## monoclinic Pb4Sn3Te7 (C2/m)
MACE-MPA-0 (machine-learned potential) results
volume of the unit cell: 960.1 Å³
number of atoms in the cell: 28

## In2GaAlAs4 (Pm)
PET-OMat-S (machine-learned potential) results
volume of the unit cell: 212.8 Å³
number of formula units Z: 1
volume per atom: 26.60 Å³

## Au3SnSb3 (P-1)
r2SCAN+rVV10 results
volume of the unit cell (Z = 2): 356.4 Å³
volume per atom: 25.46 Å³

## CsCl-type ruthenium monosilicide
GGA-PBEsol results
volume of the unit cell: 24.66 Å³
number of formula units Z: 1
volume per atom: 12.33 Å³

## orthorhombic AgAlSTe (I212121)
GGA-PBEsol results
volume of the unit cell (Z = 4): 398.6 Å³

## SrRuIrSi2 (I-4m2)
MACE-MPA-0 (machine-learned potential) results
volume of the unit cell: 184.9 Å³
number of formula units Z: 2

## rhombohedral BaPb(BO3)2 (R-3)
r2SCAN+rVV10 results
volume of the unit cell (hexagonal axes, Z = 3): 406.8 Å³

## cubic MgLaYAl (P-43m)
optB88-vdW results
volume of the unit cell (Z = 4): 431.6 Å³

## cubic Rb2PbNiF6 (Fm-3m)
r2SCAN+U results
volume of the unit cell: 686.8 Å³
number of atoms in the cell: 40

## orthorhombic SiH3I (Pmn21)
PET-MAD-S 1.6+D3(BJ) (machine-learned potential) results
volume of the unit cell (Z = 2): 212.1 Å³

## tetragonal CdAlInTe4 (I-4)
r²SCAN results
volume of the unit cell: 482.2 Å³
number of atoms in the cell: 14

## monoclinic YAgAu3 (P21/m)
r²SCAN results
volume of the unit cell (Z = 2): 193.9 Å³
volume per atom: 19.39 Å³